DFT results

Task: estimate the DFT-r2SCAN result for the (0001) surface of CaZn2P2 [P-3m1] (ending in Zn over P).
Answer: tensile surface stress τ averaged over in-plane directions 0.7 N/m

Q: What does r2SCAN with spin–orbit coupling give for OSZn2 [No. 122]?
A: The S (undoped, τ ∝ 1/DOS, 900 K) is -943 uV/K.